We ran r²SCAN on V2CrGa (space group P42/mmc) and found that its ΔHf is -0.17 eV atom⁻¹.